{"compound": "CsKPdGe2", "space_group": "P-6m2", "method": "rev-vdW-DF2", "cell volume [Å³]": 218.2, "number of formula units Z": 1}
{"compound": "Ge2ScSb3Se4Te4", "space_group": "No. 21", "method": "PBE", "unit cell volume [Å³]": 822.7, "number of formula units Z": 2}
{"compound": "Sn2SbSe2I3", "space_group": "No. 36", "method": "r2SCAN+rVV10", "conventional cell volume [Å³]": 1100, "number of formula units Z": 4}
{"compound": "HfNb2Pd15Si3", "space_group": "Cmmm", "method": "r2SCAN", "cell volume [Å³]": 645.6, "number of formula units Z": 2}
{"compound": "Zr5Ge2Te2", "space_group": "No. 64", "method": "r2SCAN+rVV10", "unit cell volume (36 atoms) [Å³]": 763.2}
{"compound": "Zn3PBrI2", "space_group": "No. 6", "method": "r2SCAN+SOC", "conventional cell volume [Å³]": 201.8, "number of formula units Z": 1, "volume per atom [Å³]": 28.82}
{"compound": "Ba2YInTe5", "space_group": "No. 36", "method": "optB86b-vdW", "volume of the conventional unit cell (Z = 4) [Å³]": 1289}
{"compound": "Li2HgGeS3Se", "space_group": "Cc", "method": "HSE06", "cell volume [Å³]": 718.3, "number of formula units Z": 4}
{"compound": "Fe6PtNi5", "space_group": "P4/mmm", "method": "PET-OMat-S (machine-learned potential)", "unit-cell volume [Å³]": 140.8, "number of formula units Z": 1, "volume per atom [Å³]": 11.73}
{"compound": "Ba2CN2Br2", "space_group": "No. 12", "method": "SevenNet-0+D3(BJ) (machine-learned potential)", "unit cell volume [Å³]": 374.9, "number of formula units Z": 2}
{"compound": "Cd(NH3)2B6O10N2H6", "space_group": "Fdd2", "method": "r2SCAN+rVV10", "unit cell volume [Å³]": 1991, "number of atoms in the cell": 264, "volume per atom [Å³]": 7.540}
{"compound": "BaPt2SbAs", "space_group": "P21/m", "method": "r2SCAN", "volume of the conventional unit cell (Z = 2) [Å³]": 227.5}
{"compound": "Cu2MnAl Heusler alloy", "space_group": "Fm-3m", "method": "revTPSS", "cell volume [Å³]": 200.6, "number of formula units Z": 4, "volume per atom [Å³]": 12.54}
{"compound": "Zn2PSb2As", "space_group": "No. 9", "method": "r2SCAN", "volume of the conventional unit cell (24 atoms) [Å³]": 607.9, "volume per atom [Å³]": 25.33}
{"compound": "magnesium orthotitanate (Mg2TiO4)", "space_group": "No. 91", "method": "HSE06", "unit cell volume (Z = 4) [Å³]": 298.9}
{"compound": "RuCu2Al3", "space_group": "No. 123", "method": "PBEsol", "unit cell volume (6 atoms) [Å³]": 78.13}
{"compound": "CrF3·H2O", "space_group": "No. 63", "method": "PBE", "conventional cell volume (28 atoms) [Å³]": 312.2}
{"compound": "C4Cl6", "space_group": "No. 12", "method": "PET-MAD-S 1.6+D3(BJ) (machine-learned potential)", "volume of the unit cell [Å³]": 503.4, "number of atoms in the cell": 20}
{"compound": "Nb10FeCo", "space_group": "I4/mmm", "method": "r2SCAN", "cell volume [Å³]": 405.2, "number of atoms in the cell": 24}
{"compound": "YHf2B6", "space_group": "No. 191", "method": "r2SCAN+D3(BJ)-ATM", "unit cell volume [Å³]": 94.38, "number of atoms in the cell": 9}
{"compound": "K2NaAu3C6", "space_group": "No. 12", "method": "r2SCAN", "volume of the unit cell (Z = 2) [Å³]": 522.3}
{"compound": "tungsten oxytetrafluoride (WOF4)", "space_group": "No. 2", "method": "vdW-DF-cx", "cell volume V [Å³]": 378.7, "number of atoms in the cell": 24}
{"compound": "tantalum carbide (TaC)", "space_group": "No. 194", "method": "PET-OMat-S (machine-learned potential)", "volume of the conventional unit cell (4 atoms) [Å³]": 52.79}
{"compound": "Ge3C", "space_group": "No. 115", "method": "optPBE-vdW", "conventional cell volume [Å³]": 70.93, "number of formula units Z": 1}
{"compound": "CaGa5Si3", "space_group": "No. 11", "method": "r2SCAN", "unit cell volume [Å³]": 1470, "number of atoms in the cell": 72}
{"compound": "S", "space_group": "P3221", "method": "r2SCAN", "cell volume V [Å³]": 82.68, "number of atoms in the cell": 3}
{"compound": "triiron aluminide (Fe3Al)", "space_group": "No. 225", "method": "r2SCAN", "unit cell volume (16 atoms) [Å³]": 193.9}
{"compound": "Ti3SnC", "space_group": "Pm-3m", "method": "PET-OMAD-S (machine-learned potential)", "unit cell volume [Å³]": 73.79, "number of formula units Z": 1}
{"compound": "Sc4SnTe4", "space_group": "No. 12", "method": "r2SCAN+rVV10", "unit cell volume [Å³]": 500.6, "number of atoms in the cell": 18}
{"compound": "TaPtAs", "space_group": "No. 62", "method": "PBEsol", "conventional cell volume [Å³]": 198.2, "number of formula units Z": 4}
{"compound": "Ag2VI3O11", "space_group": "No. 61", "method": "PBE", "unit cell volume [Å³]": 2089, "number of formula units Z": 8, "volume per atom [Å³]": 15.36}
{"compound": "SrAg4CdO4", "space_group": "No. 5", "method": "PBE", "cell volume [Å³]": 379.9, "number of formula units Z": 2, "volume per atom [Å³]": 19.00}